DFT results

Within GGA-PBEsol, BaRh₂GeAs (Fmm2) is found to have a unit cell volume (Z = 4) of 416.4 Å³ and a volume per atom of 20.82 Å³.
BaMoAgP₃ (Pm) was studied in r²SCAN, where its unit cell volume equals 1585 Å³ and its number of formula units Z equals 12.
Within r²SCAN, Li2CuO2 (Immm) is found to have a unit cell volume of 96.90 Å³ and a number of formula units Z of 2.
Within GGA-PBEsol, Mn2Co3Ge (P-3m1) is found to have a unit cell volume of 67.41 Å³ and a number of formula units Z of 1.
Within GGA-PBEsol, ZrSi₅C₂Ge₄ (Pm) is found to have a unit cell volume (Z = 1) of 200.2 Å³.
Within r²SCAN, SrCu₂Zn₃ (P6/mmm) is found to have a unit cell volume (Z = 1) of 103.1 Å³.
Within PET-OMAD-S (machine-learned potential), Cd₅HgTe₆ (P31m) is found to have a unit cell volume of 411.8 Å³ and a number of formula units Z of 1.
CaAg₂Se₂ (P3̄m1) was studied in HSE06, where its unit cell volume equals 116.8 Å³ and its number of atoms in the cell equals 5.
Within PET-OMat-S (machine-learned potential), PdNi₂P (Cmcm) is found to have a unit cell volume (Z = 4) of 193.3 Å³.
Within rev-vdW-DF2, InBiSb₆Te₁₂ (Pm) is found to have a unit cell volume (20 atoms) of 656.1 Å³.
Within PET-OMAD-S (machine-learned potential), YTlSe₂ (R3̄m) is found to have a unit cell volume (hexagonal axes) of 333.4 Å³ and a number of formula units Z of 3.
Within HSE06, BaSrMg₁₂Zn₈ (P6̄m2) is found to have a unit cell volume of 487.1 Å³, a number of formula units Z of 1 and a volume per atom of 22.14 Å³.
Within r²SCAN, RbGeCl3 (R-3) (remark: doubtful: two programs disagree under PBEsol) is found to have a unit cell volume (hexagonal axes, 30 atoms) of 1111 Å³.
CsZn₂InTe₄ (P2) was studied in r²SCAN, where its unit cell volume (8 atoms) equals 326.2 Å³.
Sr₃Sc₂Si₃O₁₂ (Ia3̄d) was studied in HSE06, where its unit cell volume equals 1974 Å³ and its number of atoms in the cell equals 160.
ScZrGe (P-62m) was studied in r²SCAN, where its unit cell volume equals 181.5 Å³, its number of atoms in the cell equals 9 and its volume per atom equals 20.17 Å³.
SrCdAsI (Pmm2) was studied in PBE+D3(BJ), where its unit cell volume equals 164.1 Å³ and its number of formula units Z equals 1.
Within r²SCAN, CuIn₃Sn (C2/m) is found to have a unit cell volume of 468.6 Å³, a number of formula units Z of 4 and a volume per atom of 23.43 Å³.
Within PET-OMat-S (machine-learned potential), TiV₃In₂ (Amm2) is found to have a unit cell volume (12 atoms) of 202.5 Å³.
Sr₃Al₂O₆ (tristrontium aluminate) (R3̄c) was studied in r²SCAN, where its unit cell volume (hexagonal axes) equals 1010 Å³, its number of formula units Z equals 6 and its volume per atom equals 15.30 Å³.
TiAuB (Cmcm) was studied in HSE06, where its unit cell volume equals 150.0 Å³ and its number of atoms in the cell equals 12.
RbTl2MoBr6 (P21/c) was studied in r²SCAN+U+rVV10, where its unit cell volume equals 669.0 Å³, its number of formula units Z equals 2 and its volume per atom equals 33.45 Å³.
Re₄S₅Se₂Te (P3m1) was studied in r²SCAN+D3(BJ), where its unit cell volume (12 atoms) equals 231.3 Å³.
ScNiZn₂ (Fm3̄m) was studied in GGA-PBEsol, where its unit cell volume (Z = 4) equals 226.5 Å³.
beta-gallium telluride was studied in r²SCAN+rVV10, where its unit cell volume equals 243.4 Å³ and its number of atoms in the cell equals 8.
Within MACE-MPA-0 (machine-learned potential), SnSiC₂ (P3m1) is found to have a unit cell volume of 170.2 Å³, a number of formula units Z of 3 and a volume per atom of 14.19 Å³.
Within GGA-PBEsol, Pt₂Co₄AlGa₅ (I4/mmm) is found to have a unit cell volume of 299.6 Å³, a number of formula units Z of 2 and a volume per atom of 12.48 Å³.
Within r²SCAN+U, YCrNpO₆ (P3̄1c) is found to have a unit cell volume of 235.1 Å³, a number of atoms in the cell of 18 and a volume per atom of 13.06 Å³.
Within r²SCAN+rVV10, Ge₄SF₆ (R3) is found to have a unit cell volume (hexagonal axes, Z = 3) of 555.2 Å³.
LuMo3 (P4/nmm) was studied in r²SCAN, where its unit cell volume (Z = 2) equals 146.7 Å³.
KTi₂F₇ (P2/m) was studied in r²SCAN+U, where its unit cell volume (Z = 1) equals 133.2 Å³.
Within r²SCAN, Cu2GaTe3 (Imm2) is found to have a unit cell volume of 317.2 Å³, a number of atoms in the cell of 12 and a volume per atom of 26.43 Å³.